Simulation summary

At the HSE06 level, an iodine self-interstitial in bismuth(III) iodide (space group P-31m) shows a transition level above valence band (+1/-1) of 1.57 eV and a transition level below conduction band (+1/-1) of 1.31 eV.
According to r2SCAN with HSE06 band edges, interstitial Hf in HfZrO4 (space group Cmmm) (remark: further charges may be stable) has a transition level above valence band (+4/+2) of 3.83 eV, a transition level below conduction band (+4/+2) of 1.47 eV, a transition level above valence band (+2/0) of 4.61 eV, a transition level below conduction band (+2/0) of 0.69 eV, a transition level above valence band (0/-1) of 4.74 eV and a transition level below conduction band (0/-1) of 0.56 eV.
At the HSE06 level, a titanium atom occupying a hafnium site in melt-quenched amorphous La–Hf–O (18.2 at.% La, 18.2 at.% Hf and 63.6 at.% O) (mean value for the sites sampled) (remark: this method failed its lab check; a learned potential made the glass; the carrier often lies away from the defect) shows a transition level above valence band (-1/-2) of 4.83 eV and a transition level below conduction band (-1/-2) of 0.50 eV.
At the r2SCAN with HSE06 band edges level, an oxygen-site vacancy in Ruddlesden–Popper TiNdNaO₄ (space group P4/nmm) (Wyckoff site 2c, atomic coordinates 0.25, 0.25, 0.91) (remark: The perfect crystal gains by a distortion that a defect or a carrier set off in another calculation, so it is probably unstable at 0 K, and these numbers are for the undistorted form; 4f levels left out) shows a transition level above valence band (+2/+1) of 3.55 eV, a transition level below conduction band (+2/+1) of 0.73 eV, a transition level above valence band (+1/0) of 3.75 eV and a transition level below conduction band (+1/0) of 0.53 eV.
According to HSE06, Sr vacancy in SrAl2S4 (space group Fddd) (site 8b at 0.12 0.12 0.62) has a transition level above valence band (0/-2) of 1.25 eV and a transition level below conduction band (0/-2) of 3.56 eV.
According to HSE06, tellurium on the zinc site in Zn₂TeSe (space group R3m) (Wyckoff site 3a, x = 0, y = 0, z = 0) has a transition level above valence band (+2/+1) of 0.25 eV, a transition level below conduction band (+2/+1) of 1.29 eV, a transition level above valence band (+1/0) of 0.60 eV, a transition level below conduction band (+1/0) of 0.94 eV, a transition level above valence band (0/-1) of 1.16 eV and a transition level below conduction band (0/-1) of 0.39 eV.
At the HSE06 level, a nitrogen atom occupying an oxygen lattice site in Ba₃AlB₃O₉ (space group R-3) (18f (0.03, 0.89, 0.13)) shows a transition level above valence band (+1/0) of 0.62 eV, a transition level below conduction band (+1/0) of 5.72 eV, a transition level above valence band (0/-1) of 2.61 eV and a transition level below conduction band (0/-1) of 3.73 eV.
At the HSE06 level, zinc on the copper site in wurtz-kesterite CZSiS (Wyckoff site 2a, x = 0.25, y = 0.33, z = 0.75) shows a transition level above valence band (+1/-1) of 2.60 eV and a transition level below conduction band (+1/-1) of 0.45 eV.
According to r2SCAN with HSE06 band edges, a nitrogen-site vacancy in BeZnGe₂N₄ (space group I-4) has a transition level above valence band (+1/0) of 2.55 eV, a transition level below conduction band (+1/0) of 1.28 eV, a transition level above valence band (0/-1) of 3.21 eV and a transition level below conduction band (0/-1) of 0.61 eV.
At the HSE06 level, a magnesium atom occupying a lutetium lattice site in M-type lutetium orthotantalate shows a transition level above valence band (+3/+2) of 0.26 eV and a transition level below conduction band (+3/+2) of 5.46 eV.
According to HSE06, a lithium atom occupying a magnesium lattice site in Pt₃Mg₂O₈ (space group C2/m) (remark: further charges may be stable) has a transition level above valence band (0/-1) of 0.59 eV and a transition level below conduction band (0/-1) of 2.45 eV.
At the HSE06 level, a barium atom occupying a cesium lattice site in HfAgCsTe₃ (space group P2₁/m) shows a transition level above valence band (+1/0) of 0.73 eV and a transition level below conduction band (+1/0) of 0.05 eV.
At the HSE06 level, a complex of a nitrogen atom occupying an oxygen lattice site and a nitrogen atom occupying an oxygen lattice site in wurtzite zinc monoxide (space group P6₃mc) (remark: the host may rearrange around N_O–N_O(+3)) shows a transition level above valence band (+3/+2) of 0.80 eV and a transition level below conduction band (+3/+2) of 1.73 eV.
At the DD-RSH-CAM level, selenium on the cadmium site in Cd₃SeS₂ (space group Fdd2) (16b site (0.01, 0.08, 0.5)) shows a transition level above valence band (-1/-2) of 2.36 eV and a transition level below conduction band (-1/-2) of 0.07 eV.
According to r2SCAN+rVV10 with HSE06 band edges, a mercury-site vacancy in Cd₇HgTe₈ (space group F-43m) (remark: further charges may be stable) has a transition level above valence band (+2/0) of 0.02 eV, a transition level below conduction band (+2/0) of 1.25 eV, a transition level above valence band (0/-2) of 0.27 eV and a transition level below conduction band (0/-2) of 1.00 eV.
According to HSE06, an antimony self-interstitial in SbO₅As (space group P2₁2₁2₁) has a transition level above valence band (+3/+1) of 2.43 eV and a transition level below conduction band (+3/+1) of 1.54 eV.